DFT results

With r2SCAN+rVV10 and r2SCAN, we obtain for CuHg<sub>2</sub>AlTe<sub>4</sub> in Pmn2<sub>1</sub> (remark: signs depend on the cell's orientation) a piezoelectric stress coefficient (e15) of 0.09 C/m², a piezoelectric stress coefficient (e24) of 0.07 C/m², a piezoelectric stress coefficient (e31) of 0.15 C/m², a piezoelectric stress coefficient (e32) of 0.15 C/m² and a piezoelectric stress coefficient (e33) of -0.09 C/m². Calculations on LuYO<sub>2</sub>(O<sub>2</sub>) in Cm with r²SCAN (remark: signs depend on the cell's orientation) yield a piezoelectric stress coefficient (e31) of -0.18 C/m², a piezoelectric stress coefficient (e32) of 0.04 C/m², a piezoelectric stress coefficient (e33) of 0.02 C/m² and a piezoelectric stress coefficient (e35) of 0.00 C/m². Calculations on Na<sub>2</sub>S<sub>4</sub>O<sub>6</sub>·2H<sub>2</sub>O in C2 with r²SCAN (remark: signs depend on the cell's orientation) yield a piezoelectric stress coefficient (e14) of 0.06 C/m², a piezoelectric stress coefficient (e16) of 0.19 C/m², a piezoelectric stress coefficient (e21) of 0.09 C/m², a piezoelectric stress coefficient (e22) of 0.21 C/m², a piezoelectric stress coefficient (e23) of 0.22 C/m² and a piezoelectric stress coefficient (e25) of -0.07 C/m². With r²SCAN, we obtain for alpha-cristobalite GeO2 in P41212 (remark: signs depend on the cell's orientation) a piezoelectric stress coefficient (e14) of 0.02 C/m². With r2SCAN+rVV10 and r2SCAN, we obtain for Sr<sub>3</sub>SnS<sub>4</sub> in Pmm2 (remark: signs depend on the cell's orientation) a piezoelectric stress coefficient (e15) of 0.81 C/m², a piezoelectric stress coefficient (e24) of -0.22 C/m², a piezoelectric stress coefficient (e31) of 0.07 C/m², a piezoelectric stress coefficient (e32) of -0.11 C/m² and a piezoelectric stress coefficient (e33) of 0.52 C/m². With r²SCAN, we obtain for MgZnS<sub>2</sub> in Pmc2<sub>1</sub> (remark: signs depend on the cell's orientation) a piezoelectric stress coefficient (e15) of -0.19 C/m², a piezoelectric stress coefficient (e24) of -0.17 C/m², a piezoelectric stress coefficient (e31) of -0.19 C/m², a piezoelectric stress coefficient (e32) of -0.22 C/m² and a piezoelectric stress coefficient (e33) of 0.39 C/m². With r²SCAN, we obtain for Sr<sub>2</sub>ScAlO<sub>5</sub> in Ima2 (remark: signs depend on the cell's orientation) a piezoelectric stress coefficient (e15) of -0.46 C/m², a piezoelectric stress coefficient (e24) of -0.18 C/m², a piezoelectric stress coefficient (e31) of -0.80 C/m², a piezoelectric stress coefficient (e32) of -0.57 C/m² and a piezoelectric stress coefficient (e33) of -0.12 C/m². Calculations on MnSc<sub>2</sub>VO<sub>6</sub> in P1 with r2SCAN+U and HSE06 (remark: signs depend on the cell's orientation) yield a piezoelectric stress coefficient (e11) of 0.32 C/m², a piezoelectric stress coefficient (e12) of 0.83 C/m², a piezoelectric stress coefficient (e13) of 0.45 C/m², a piezoelectric stress coefficient (e14) of 0.25 C/m², a piezoelectric stress coefficient (e15) of 0.61 C/m² and a piezoelectric stress coefficient (e16) of -0.20 C/m². Calculations on Cu<sub>2</sub>SiSe<sub>3</sub> in Cc with r²SCAN (remark: signs depend on the cell's orientation) yield a piezoelectric stress coefficient (e11) of 0.05 C/m², a piezoelectric stress coefficient (e12) of 0.01 C/m², a piezoelectric stress coefficient (e13) of -0.06 C/m², a piezoelectric stress coefficient (e15) of -0.01 C/m², a piezoelectric stress coefficient (e24) of 0.02 C/m² and a piezoelectric stress coefficient (e26) of -0.01 C/m². With r²SCAN, we obtain for Cu<sub>2</sub>Al<sub>2</sub>Se<sub>3</sub>S in C2 (remark: signs depend on the cell's orientation) a piezoelectric stress coefficient (e14) of 0.00 C/m², a piezoelectric stress coefficient (e16) of -0.04 C/m², a piezoelectric stress coefficient (e21) of -0.03 C/m², a piezoelectric stress coefficient (e22) of 0.06 C/m², a piezoelectric stress coefficient (e23) of 0.10 C/m² and a piezoelectric stress coefficient (e25) of 0.03 C/m². Calculations on BaCu2GeSe4 in P3121 with r2SCAN+rVV10 and r2SCAN (remark: signs depend on the cell's orientation) yield a piezoelectric stress coefficient (e11) of 0.04 C/m² and a piezoelectric stress coefficient (e14) of -0.02 C/m². Calculations on Cu<sub>2</sub>ZnGeTe<sub>2</sub>S<sub>2</sub> in C2 with r²SCAN (remark: signs depend on the cell's orientation) yield a piezoelectric stress coefficient (e34) of -0.02 C/m² and a piezoelectric stress coefficient (e36) of -0.05 C/m².